Calculated properties

AuInS$_{2}$ in #166, uniaxial [0001] strain of +2% by DFT-PBEsol → energy relative to the unstrained cell 5.504 meV/atom, uniaxial stress, positive in tension 3.830 GPa
In$_{4}$GaSb$_{5}$ in #44, -2.4% biaxial strain parallel to (001) by DFT-PBEsol → energy relative to the unstrained cell 7.823 meV/atom, mean in-plane stress, positive in tension -1.617 GPa
Mn2Ga3 in P-3m1, -1.2% biaxial strain in the (0001) plane by DFT-PBEsol → energy relative to the unstrained cell 4.302 meV/atom, mean in-plane stress, positive in tension -4.079 GPa
Fe$_{7}$Cr$_{6}$ in #166, +1% biaxial strain parallel to (0001) by SevenNet-0 (machine-learned potential) → energy relative to the unstrained cell 2.328 meV/atom, mean in-plane stress, positive in tension 3.204 GPa